DFT results

We ran DFT-PBEsol on B4P2AsSb in Pmm2, orthorhombic and found that its volume of the conventional unit cell is 107.9 Å³, its number of formula units Z is 1 and its volume per atom is 13.49 Å³.